Calculated properties

HSE06 predicts that the V_{N}–Y_{Al} complex in wurtzite aluminium nitride (P6₃mc, #186) (remark: at or just beyond a band edge in HSE06) has a (−3/−2) CTL above the VBM of 5.80 eV and a (−3/−2) CTL below the CBM of -0.20 eV. HSE06 gives Clᵢ in monoclinic zirconium(IV) oxide (remark: further charges may be stable) a (+1/+3) CTL above the VBM of 1.35 eV, a (+1/+3) CTL below the CBM of 3.90 eV, a (−1/+1) CTL above the VBM of 1.96 eV and a (−1/+1) CTL below the CBM of 3.30 eV. HSE06 gives Ge on Y's site next to a vacancy of Y in cubic Y2O3 (Ia-3) (remark: Ge_Y–v_Y(+2) can rearrange into a lower defect; the host may rearrange around Ge_Y–v_Y(+2); a lower state of Ge_Y–v_Y(+2) may be missing; the host may rearrange around Ge_Y–v_Y(+1)) a (+1/+2) CTL above the VBM of 0.67 eV and a (+1/+2) CTL below the CBM of 4.98 eV. r2SCAN with HSE06 band edges gives Ba_{C} in 4H-carborundum (2b position, fractional coordinates 1/3, 2/3, 0.44) (remark: further charges may be stable) a (0/+1) CTL above the VBM of 2.12 eV, a (0/+1) CTL below the CBM of 1.02 eV, a (−1/0) CTL below the CBM of 0.70 eV, a (−2/−1) CTL above the VBM of 2.74 eV and a (−2/−1) CTL below the CBM of 0.41 eV. HSE06 gives V_{Al} in Al₂AsP (P4̄m2, #115) a (+1/+3) CTL above the VBM of 0.59 eV, a (+1/+3) CTL below the CBM of 1.33 eV, a (−1/+1) CTL above the VBM of 1.08 eV, a (−1/+1) CTL below the CBM of 0.84 eV, a (−2/−1) CTL above the VBM of 1.19 eV and a (−2/−1) CTL below the CBM of 0.73 eV. r2SCAN with HSE06 band edges gives interstitial H in AgCu2PS4 (I-42m) a (−1/+1) CTL above the VBM of 1.26 eV and a (−1/+1) CTL below the CBM of 1.27 eV. HSE06 predicts that Fᵢ in melt-quenched amorphous O₆₆.₆₇Hf₁₆.₆₇Si₁₆.₆₇ (avg. over sites) (remark: this method failed its lab check; a learned potential made the glass; the carrier often lies away from the defect) has a (−1/0) CTL above the VBM of 1.01 eV and a (−1/0) CTL below the CBM of 4.93 eV. r2SCAN with HSE06 band edges predicts that Mg_{Cu} in 2H-copper scandium oxide (remark: further charges may be stable) has a (−1/+1) CTL above the VBM of 2.55 eV and a (−1/+1) CTL below the CBM of 1.11 eV. DD-RSH-CAM predicts that Ca_{Mg} in CaMg₃SiN₄ (I4₁/a, #88) (Wyck. 16f, x/a = 0.01, y/b = 0.38, z/c = 0.32) has a (0/+1) CTL above the VBM of 0.64 eV, a (0/+1) CTL below the CBM of 3.72 eV, a (−1/0) CTL above the VBM of 4.29 eV and a (−1/0) CTL below the CBM of 0.07 eV. DD-RSH-CAM gives N on O's site in Cu2ScGaO4 (P-3m1) (site 2d at 1/3 2/3 0.42) (remark: further charges may be stable) a (−1/0) CTL above the VBM of 1.79 eV and a (−1/0) CTL below the CBM of 1.48 eV. r2SCAN with HSE06 band edges gives Si_{Sb} in SbO₂F (Cc, #9) a (0/+1) CTL above the VBM of 1.22 eV, a (0/+1) CTL below the CBM of 2.01 eV, a (−1/0) CTL above the VBM of 1.34 eV and a (−1/0) CTL below the CBM of 1.89 eV. r2SCAN with HSE06 band edges predicts that Se_{Sb} in Nb₂Ir₂GaSb (I4̄2d, #122) (remark: further charges may be stable) has a (0/+1) CTL above the VBM of 0.97 eV and a (0/+1) CTL below the CBM of 0.01 eV. r2SCAN+rVV10 with HSE06 band edges predicts that V_{Si} in GeSi₂As₃ (C2/m, #12) (Wyckoff 4i, at 0.26 0 0.71 in direct coordinates) (remark: further charges may be stable) has a (−1/0) CTL above the VBM of 0.53 eV, a (−1/0) CTL below the CBM of 0.72 eV, a (−2/−1) CTL above the VBM of 0.83 eV and a (−2/−1) CTL below the CBM of 0.42 eV. PBE0 predicts that the V_{Sn}–Nb_{Sn} complex in rutile tin(IV) oxide (remark: Nb_Sn–v_Sn(+1) can rearrange into a lower defect; the host may rearrange around Nb_Sn–v_Sn(+1); the host may rearrange around Nb_Sn–v_Sn(0); Nb_Sn–v_Sn can rearrange into a lower defect) has a (0/+1) CTL above the VBM of 1.71 eV. r2SCAN with HSE06 band edges gives Fe_{Ga} in SrLaGaO₄ (strontium lanthanum gallate) (I4mm, #107) (remark: further charges may be stable) a (+1/+2) CTL above the VBM of 1.57 eV, a (+1/+2) CTL below the CBM of 3.21 eV, a (0/+1) CTL above the VBM of 1.98 eV, a (0/+1) CTL below the CBM of 2.81 eV, a (−1/0) CTL above the VBM of 3.88 eV and a (−1/0) CTL below the CBM of 0.91 eV. r2SCAN with HSE06 band edges predicts that As_{Hf} in o-hafnium(IV) oxide (Pca2₁, #29) has a (−1/+1) CTL above the VBM of 2.39 eV and a (−1/+1) CTL below the CBM of 3.69 eV.